[r²SCAN] CuAl5Se8 (C2): electron-phonon contribution to the band gap temperature coefficient at 300 K (fixed lattice) = -0.49 meV/K, zero-point vibrational correction to the bandgap without lattice expansion = -114 meV, fixed-lattice el-ph ΔEg(300 K) including ZPR = -215 meV
[PET-OMAD-S (machine-learned potential)] NaGaSe2S (Cm): minimum optical phonon frequency ω_min at the Γ point (imaginary modes negative) = -202.9 1/cm
[r²SCAN] BaZn(CO3)2 (R-3) (remark: has imaginary modes; without LO-TO splitting): highest phonon wavenumber at q = 0 (without LO–TO splitting) = 1413 1/cm
[r²SCAN] Cu3Hf3S8 (R-3m): mean Cu Bader volume = 13.1 Å³, mean Hf Bader volume = 12.2 Å³, mean S Bader volume = 24.5 Å³
[HSE] Ba3InSe4Cl (I4/mcm): calculated minimum direct band gap = 3.36 eV, calculated SOC-corrected band gap = 3.18 eV, calculated direct band gap with SOC = 3.29 eV
[r²SCAN] Rh8In (I4/mmm): orbital-resolved DOS at EF for Rh 4d (eV⁻¹ per Rh atom) = 1.47, orbital-resolved DOS at EF for In 5s (eV⁻¹ per In atom) = 0.025, orbital-resolved DOS at EF for In 5p (eV⁻¹ per In atom) = 0.14
[r2SCAN+U] Tl3Co2PaO6 (C2/m): energy above the hull (EAH) = 124 meV per atom, crystal density = 9.75 g/cm3, spin-orbit-corrected formation energy per atom = -1.705 eV per atom
[r2SCAN+rVV10] PtTeICl (P21/m): electron effective mass m* = 0.40 m₀